First-principles data

r²SCAN+rVV10 predicts that NiSc2S4 (space group C2/m) (remark: not the ground state) has a magnetic moment per formula unit of 0.00 μB.
r2SCAN meta-GGA gives D022-TiGa3 a magnetic moment per formula unit of 0.00 μB.
r²SCAN+U gives cobaltic oxide (space group Fddd) a magnetic moment per formula unit of 0.00 μB.
HSE06 hybrid DFT predicts that Y2Co3RuSi4 (space group P-4m2) (remark: another spin order may be lower) has a magnetic moment per formula unit of 0.84 μB.
r²SCAN+rVV10 predicts that CoIr (space group P4/mmm) (remark: other calculations of this phase find no net moment) has a magnetic moment per formula unit of 1.52 μB.
r2SCAN meta-GGA predicts that KV4S8 (space group P-6m2) (remark: the magnetic order is undecided) has a magnetic moment per formula unit of 0.00 μB.
DFT (PBEsol) gives BaHfN2 (space group P4/nmm) a magnetic moment per formula unit of 0.00 μB.
r2SCAN meta-GGA predicts that MgZr6O12 (space group R-3) has a magnetic moment per formula unit of 1.93 μB.
r2SCAN meta-GGA gives ErNbSi (space group I4/mmm) (remark: 4f moments left out) a magnetic moment per formula unit of 0.00 μB.
r²SCAN+U gives K3AgNi2Cl9 (space group P-3m1) a magnetic moment per formula unit of 0.00 μB.
HSE06 hybrid DFT gives gamma′-trinickel aluminide a magnetic moment per formula unit of 1.20 μB.
r²SCAN+rVV10 gives Hg8Zn3RuTe12 (space group P1) a magnetic moment per formula unit of 0.00 μB.